Computed values

Pt3Ti5 (P-4m2, #115), gold substitutional on platinum (12-fold site), substitution level 1/12 by r²SCAN => substitution energy 1.31 eV
AlGa3La2Pd4 (C222, #21), platinum substitutional on palladium (site 1 of 3), substitution level 1/12 by optB88-vdW (remark: doubtful: it includes the strain energy of another functional's geometry) => substitution energy -0.30 eV
Cd5MgS2Se4 (R3, #146), gallium substitutional on cadmium (next to 1 S and 3 Se), substitution level 1/10 by HSE06 (remark: doubtful: it includes the strain energy of another functional's geometry) => substitution energy 1.34 eV
S2Ta (R-3m, #166), silver substitutional on tantalum, substitution level 1/8 by MACE-MPA-0 (machine-learned potential) (remark: doubtful: it includes the strain energy of another functional's geometry) => substitution energy 3.92 eV
As3Ge2Mg2P (C2, #5), silicon substitutional on germanium, substitution level 1/8 by r²SCAN => substitution energy -0.31 eV
CuAl2-type AgIn2, tungsten substitutional on silver, substitution level 1/8 by PET-OMat-S (machine-learned potential) => substitution energy 2.07 eV
Al3Ga2N5 (Imm2, #44), cadmium substitutional on gallium, substitution level 1/10 by SevenNet-l3i5 (machine-learned potential) => substitution energy 3.29 eV
Ag2HgSnSe2Te2 (C2), Pb substituting for Ag, 1 in 8 by GGA-PBEsol => substitution energy 0.14 eV
ZnAl2O4 spinel (Fd-3m), Sc substituting for Zn, 1 in 8 by MACE-MPA-0 (machine-learned potential) => substitution energy -3.88 eV
GaNi2O4 (I41/amd, #141), germanium substitutional on gallium, substitution level 1/4 by r²SCAN+rVV10 => substitution energy 0.01 eV
Ge5Si2Sn5 (Pm, #6), bismuth substitutional on germanium (next to 1 Ge and 3 Sn), substitution level 1/10 by r²SCAN (remark: doubtful) => substitution energy 0.88 eV
CaO5V2 (Pmmn, #59), indium substitutional on vanadium, substitution level 1/8 by r²SCAN (remark: not the ground state) => substitution energy 3.54 eV